Calculated properties

r2SCAN+rVV10 gives amorphous Si95Ge5 oxide (remark: a learned potential made the glass; the cells have voids) a mean Born charge (Ge) of 3.10 e, a mean Born charge (O) of -1.59 e and a mean Born charge (Si) of 3.19 e.
r2SCAN+rVV10 predicts that amorphous Ti–Pb–O (22.8 at.% Ti, 15.8 at.% Pb and 61.4 at.% O) (remark: a learned potential made the glass) has a mean Born charge (O) of -2.64 e, a mean Born charge (Pb) of 3.28 e and a mean Born charge (Ti) of 4.82 e.
r2SCAN+rVV10 gives amorphous Zn–Hf–O (36.4 at.% Zn, 9.1 at.% Hf and 54.5 at.% O) (remark: a learned potential made the glass) a mean Born charge (Hf) of 4.80 e, a mean Born charge (O) of -2.20 e and a mean Born charge (Zn) of 2.10 e.
r2SCAN+rVV10 predicts that amorphous B59P23Al18 oxide (remark: a learned potential made the glass) has a mean Born charge (Al) of 2.84 e, a mean Born charge (B) of 2.26 e, a mean Born charge (O) of -1.54 e and a mean Born charge (P) of 3.53 e.
r2SCAN+rVV10 gives amorphous GeSeS (atomic ratio Ge:Se:S = 9:67:24) (remark: a learned potential made the glass) a mean Born charge (Ge) of 2.39 e, a mean Born charge (S) of -0.56 e and a mean Born charge (Se) of -0.13 e.
r2SCAN+rVV10 predicts that amorphous Al–Sr–O (38.4 at.% Al, 2 at.% Sr and 59.6 at.% O) (remark: a learned potential made the glass) has a mean Born charge (Al) of 2.76 e, a mean Born charge (O) of -1.86 e and a mean Born charge (Sr) of 2.49 e.
r2SCAN+rVV10 predicts that amorphous Sn–Zn–Ga–O (24.1 at.% Sn, 9.3 at.% Zn, 3.7 at.% Ga and 63 at.% O) (remark: a learned potential made the glass) has a mean Born charge (Ga) of 3.03 e, a mean Born charge (O) of -2.07 e, a mean Born charge (Sn) of 4.08 e and a mean Born charge (Zn) of 2.23 e.
r2SCAN+rVV10 predicts that amorphous GeSbTeSe (atomic ratio Ge:Sb:Te:Se = 35:14:22:29) (remark: a learned potential made the glass) has a mean Born charge (Ge) of 2.16 e, a mean Born charge (Sb) of 2.36 e, a mean Born charge (Se) of -2.27 e and a mean Born charge (Te) of -1.95 e.
r2SCAN+rVV10 gives amorphous Zn62Al38 oxide (remark: a learned potential made the glass) a mean Born charge (Al) of 2.67 e, a mean Born charge (O) of -1.92 e and a mean Born charge (Zn) of 2.04 e.
r2SCAN+rVV10 predicts that amorphous SiNOH (atomic ratio Si:N:O:H = 30:14:10:46, 1.978 g/cc) (remark: a learned potential made the glass) has a mean Born charge (H) of -0.42 e, a mean Born charge (N) of -2.31 e, a mean Born charge (O) of -1.93 e and a mean Born charge (Si) of 2.35 e.
r2SCAN+rVV10 gives amorphous La–Zr–Ta–O (13.9 at.% La, 10.2 at.% Zr, 9.9 at.% Ta and 66 at.% O) (remark: a learned potential made the glass) a mean Born charge (La) of 4.31 e, a mean Born charge (O) of -2.56 e, a mean Born charge (Ta) of 5.75 e and a mean Born charge (Zr) of 5.04 e.
r2SCAN+rVV10 gives amorphous Sn–Ge–Ga–O (24.2 at.% Sn, 5.1 at.% Ge, 4.8 at.% Ga and 65.9 at.% O) (remark: a learned potential made the glass) a mean Born charge (Ga) of 3.06 e, a mean Born charge (Ge) of 3.62 e, a mean Born charge (O) of -2.02 e and a mean Born charge (Sn) of 4.11 e.
r2SCAN+rVV10 predicts that amorphous Zr–Hf–O (27.7 at.% Zr, 5.7 at.% Hf and 66.7 at.% O) (remark: a learned potential made the glass) has a mean Born charge (Hf) of 5.13 e, a mean Born charge (O) of -2.57 e and a mean Born charge (Zr) of 5.14 e.
r2SCAN+rVV10 predicts that amorphous Hf–Al–O (28.8 at.% Hf, 5.5 at.% Al and 65.8 at.% O) (remark: a learned potential made the glass) has a mean Born charge (Al) of 3.07 e, a mean Born charge (Hf) of 4.92 e and a mean Born charge (O) of -2.40 e.
r2SCAN+rVV10 gives amorphous Ge25Si22Se53 (remark: a learned potential made the glass) a mean Born charge (Ge) of 1.44 e, a mean Born charge (Se) of -1.53 e and a mean Born charge (Si) of 2.12 e.
r2SCAN+rVV10 gives amorphous B–Si–Al–Ca–O (18.9 at.% B, 13.6 at.% Si, 3 at.% Al, 2.3 at.% Ca and 62.3 at.% O) (remark: a learned potential made the glass) a mean Born charge (Al) of 2.63 e, a mean Born charge (B) of 2.19 e, a mean Born charge (Ca) of 2.32 e, a mean Born charge (O) of -1.57 e and a mean Born charge (Si) of 3.21 e.